DFT results

With r2SCAN, we obtain for platinum monogermanide (space group #198) a computed band gap of 0.00 eV. As measured, PtGe (phase not stated) has a band gap of 0 eV (a metal, no gap).